Simulation summary

PBEsol gives Sc$_{4}$ZrRh (P4/mmm, no. 123) a density of states within about 0.2 eV of the Fermi level of 1.291 states/eV per atom, a shear modulus (Hill average) of 31.33 GPa, a Young's modulus (Hill average) of 82.40 GPa, an elastic constant C11 of 120.7 GPa, an elastic constant C12 of 50.83 GPa and an elastic constant C13 of 60.51 GPa.
r2SCAN predicts that Yb$_{3}$InC (Pm$\bar{3}$m, no. 221) (-1.5% [111] uniaxial strain) (remark: doubtful: two programs disagree under PBEsol) has a density of states within about 0.2 eV of the Fermi level of 1.384 states/eV per atom and a uniaxial stress, positive in tension of -0.830 GPa.
BLYP+SOC predicts that L12 TiCo$_{3}$ ((110) biaxial strain, ε$_{∥}$ = +2.4%, ε$_{⊥}$ = 0) has a density of states within about 0.2 eV of the Fermi level of 1.180 states/eV per atom, a largest spin moment on one atom of 1.102 μB and a largest orbital moment on one atom, in size of 0.062 μB.
r2SCAN predicts that CoPt$_{2}$Ge$_{4}$ (C2/m, no. 12) has a density of states within about 0.2 eV of the Fermi level of 0.317 states/eV per atom.
TASK gives RuPtCuAl6 (P4mm) a density of states within about 0.2 eV of the Fermi level of 0.329 states/eV per atom.
vdW-DF-cx gives Ni$_{3}$P$_{2}$ (P$\bar{4}$m2, no. 115) (using the Rh$_{3}$P$_{2}$ cell parameters) a density of states within about 0.2 eV of the Fermi level of 0.756 states/eV per atom.
HSE06 predicts that Ti$_{3}$HfC$_{3}$N (Amm2, no. 38) has a density of states within about 0.2 eV of the Fermi level of 0.163 states/eV per atom.
r²SCAN+D3(BJ)-ATM predicts that Hf$_{2}$ZnN (R$\bar{3}$m, no. 166) (biaxially strained by +2.4% in the (0001) plane) has a density of states within about 0.2 eV of the Fermi level of 0.339 states/eV per atom, a mean Fermi velocity of 5.073 10⁵ m/s, an energy relative to the unstrained cell of 16.01 meV/atom and a mean in-plane stress, positive in tension of 7.015 GPa.